## AgCuHgSiS4 (I-4)
DFT-r2SCAN results
net magnetic moment: 0.00 μB/formula unit

## FeIn4Si5 (#12)
DFT-r2SCAN results
net moment per formula unit: 0.00 μB

## CdMnCl4 (#10)
r2SCAN+rVV10 results
remark: another spin order may be lower
magnetic moment: 5.00 μB/formula unit

## FePd2Ni5 (#139)
HSE12s results
remark: doubtful: the cells may be in different spin or electronic states, so their differences needn't come from the stated change
total magnetic moment per formula unit: 8.10 μB

## Fe7Pt (Im-3m)
LAK results
magnetic moment: 20.38 μB/formula unit

## Mg4NiRhCo2Sb4 (I222)
DFT-r2SCAN results
remark: another spin order may be lower
magnetic moment: 2.95 μB per formula unit

## Mg3MnVO5 (#8)
r2SCAN+U results
magnetic moment: 0.00 μB per formula unit

## TlCdAsS3 (#12)
r2SCAN+rVV10 results
magnetic moment: 0.00 μB per formula unit

## MgCoO2 (#166)
DFT-r2SCAN results
remark: other calculations of this phase find no net moment
net moment: 3.0 μB per formula unit

## Mn2CoB2 (#65)
DFT-r2SCAN results
net moment per formula unit: 6.93 μB

## CsBCl4 (#62)
r2SCAN+rVV10 results
magnetic moment: 0.00 μB per formula unit

## MoMnB2 (#38)
DFT-r2SCAN results
total spin moment: 0.00 μB/formula unit

## Co3Cu4Al (#156)
DFT-r2SCAN results
remark: another spin order may be lower
net magnetic moment: 5.46 μB/formula unit

## Fe2NiPt2 (C2/m)
DFT-r2SCAN results
net magnetic moment: 7.83 μB/formula unit

## MnMo2O7 (#187)
DFT-r2SCAN results
total spin moment per formula unit: 0.00 μB

## Ag2TiV2Se6 (#12)
DFT-r2SCAN results
magnetic moment: 4.01 μB per formula unit